Simulation summary

| Crystal | Symmetry | Method | Result |
|---|---|---|---|
| Al4As3P | P-43m | MACE-MPA-0 (machine-learned potential) | unit cell volume 181.2 Å³; number of formula units Z 1 |
| monoclinic ordered BeSiAs1.5P0.5 | No. 6 | vdW-DF-cx | unit-cell volume 148.7 Å³; number of atoms in the cell 8 |
| trigonal Hg2STe | No. 156 | DFT-r2SCAN | volume of the conventional unit cell 123.1 Å³; number of formula units Z 1; volume per atom 30.79 Å³ |
| Nb2Se5 | I4/mmm | vdW-DF-cx | unit cell volume 551.9 Å³; number of formula units Z 2 |
| tetragonal Mg-Ta-Ir compound MgTaIr2 | No. 123 | DFT-HSE06 | unit-cell volume (4 atoms) 62.49 Å³; volume per atom 15.62 Å³ |
| cubic ordered Na1.5Li0.5O | No. 224 | MACE-MPA-0 (machine-learned potential) | cell volume V (12 atoms) 159.8 Å³; volume per atom 13.32 Å³ |
| cubic Ni-Cu compound NiCu | No. 221 | optB88-vdW | cell volume V 22.71 Å³; number of atoms in the cell 2 |
| monoclinic lutetium iron aluminum oxide LuFeAlO4 | No. 8 | DFT-PBE | unit-cell volume 164.7 Å³; number of formula units Z 2 |